[r2SCAN meta-GGA] SiPN3 [P21, monoclinic] (remark: signs depend on the cell's orientation): d34 coefficient = -4.3 pC/N, d36 coefficient = -0.9 pC/N
[phonons at Γ and the response to a field (r2SCAN)] SnGeTe2 [Pmc21]: low-frequency dielectric constant used as input to AMSET = 23.0, effective phonon energy for polar optical scattering = 14 meV
[r2SCAN+rVV10] CaHgI4 [P2/m, monoclinic]: heat of formation = -1.06 eV atom⁻¹
[HSE06 hybrid DFT] Na4Ba2SrAs4 [Immm, orthorhombic]: calculated Eg^dir = 0.88 eV, calculated SOC-corrected band gap = 0.71 eV
[r2SCAN meta-GGA] L12 scandium trialuminide: W_adh with a sapphire (0001) substrate from r²SCAN = 0.83 J/m²
[r2SCAN+SOC] SrAu2Ga2 [P4/nmm, tetragonal], P = 4 GPa: electronic DOS in a window of about ±0.2 eV centered on the Fermi energy = 0.396 states/eV per atom
[r2SCAN meta-GGA] ScMgPdIn [F-43m, cubic]: interband imaginary permittivity ε″ at 3 eV = 12, interband imaginary permittivity ε″ at 5 eV = 9.2
[HSE06 + spin-orbit coupling] Hf3PN6 [Cmc21]: thermopower S (undoped, c direction, 300 K) = 1 μV/K, thermopower S (undoped, c direction, 600 K) = 6 μV/K, thermopower S (undoped, c direction, 900 K) = 9 μV/K
[rVV10] AuCdI3 [C2/m, monoclinic]: heat of formation = -0.61 eV atom⁻¹
[DD-RSH-CAM] Sr2CaBN3 [P4/mmm], La on Sr's site: (1+/0) level relative to the valence band maximum = 2.18 eV, donor ionization energy (1+/0) = 0.00 eV
[optB86b-vdW] BaMgPbSb [P-3m1, trigonal]: average volume per atom = 34.0 A^3/atom
[r2SCAN meta-GGA] Th2B2C3 [Pnnm, orthorhombic]: lattice vibrational free energy at 50 K = 82 meV atom⁻¹, lattice vibrational free energy at 100 K = 80 meV atom⁻¹, lattice vibrational free energy at 200 K = 70 meV atom⁻¹, lattice vibrational free energy at 298 K = 54 meV atom⁻¹, lattice vibrational free energy at 600 K = -29 meV atom⁻¹, lattice vibrational free energy at 1000 K = -192 meV atom⁻¹
[r2SCAN meta-GGA] Mg2GaSbN4 [Pmn21, orthorhombic] (remark: signs depend on the cell's orientation): lattice-mediated part of the Pockels coefficient r33 = -1.56 pm/V, lattice-mediated part of the Pockels coefficient r13 = 0.78 pm/V, lattice-mediated part of the Pockels coefficient r23 = 0.99 pm/V, lattice-mediated part of the Pockels coefficient r51 = 0.60 pm/V, lattice-mediated part of the Pockels coefficient r42 = 0.52 pm/V
[r2SCAN meta-GGA] Sr8NiRh2 [P-1]: heat of formation = -0.06 eV atom⁻¹
[r2SCAN meta-GGA] ScZrSnC [P-3m1, trigonal]: principal component of the electric field gradient at the scandium site = 1.71 ×10²¹ V/m², electric field gradient asymmetry η at the scandium nucleus = 0.00, magnitude of CQ(Sc) = 9.10 MHz, highest zero-field quadrupole resonance frequency of the Sc nuclei = 1.95 MHz, principal component of the electric field gradient at the zirconium site = 2.78 ×10²¹ V/m², electric field gradient asymmetry η at the zirconium nucleus = 0.00
[r2SCAN meta-GGA] Sr2ScAlO5 [Cmc21, orthorhombic], T/K = 300: median heat-carrier MFP = 22 nm, median group velocity of heat-carrying phonons = 2.9 km/s, τ_median of heat-conducting phonons = 7.6 ps
[r2SCAN meta-GGA] ZnBeSe2 [Pmn21, orthorhombic]: cv at 298 K = 0.378 J g⁻¹ K⁻¹
[HSE06 + spin-orbit coupling] CdV2O6 (cadmium metavanadate) [C2/m, monoclinic], n-type carriers: (PF/τ)_max (300 K) = 13 ×10¹⁰ W/(m K² s), (PF/τ)_max (600 K) = 23 ×10¹⁰ W/(m K² s), (PF/τ)_max (900 K) = 29 ×10¹⁰ W/(m K² s)
[r2SCAN meta-GGA] BaZn(BO3)F [P-6, hexagonal]: heat of formation = -2.81 eV atom⁻¹
[r2SCAN meta-GGA] SrAg2S2 [P-3m1]: distance between the nearest silver and sulfur atoms = 2.66 Å, distance between the nearest strontium and sulfur atoms = 2.99 Å
[DFT (PBEsol)] YScSn [P4/nmm]: softest optical mode frequency at q = 0 (negative if unstable) = 74.74 cm^-1, ab-plane electron-phonon resistivity at 300 K = 64.22 μΩ·cm, phonon-limited resistivity along the c axis at 300 K = 81.68 μΩ·cm, dimensionless electron–phonon coupling λel-ph = 0.255, mean free path of electrons at 300 K = 3.618 nm
[r2SCAN meta-GGA] CaZnOS (calcium zinc oxysulfide) [P63mc, hexagonal]: electron Fröhlich parameter αe = 1.14, electron polaron binding energy Ep = 59 meV, m*_pol (electron) = 0.35 mₑ, hole–LO-phonon Fröhlich coupling αh = 2.04, h⁺ polaron binding energy = 106 meV, polaron-renormalized hole effective mass = 1.6 mₑ
[r2SCAN meta-GGA] rock-salt YAs [Fm-3m]: ⟨V_Bader⟩(Y) = 15.6 Å³, ⟨V_Bader⟩(As) = 33.8 Å³
[mBEEF] BeCdZnTe3 (11-20) surface [P3m1, trigonal], 8.5 Å thick film: surface ionization potential (IP) = 5.73 eV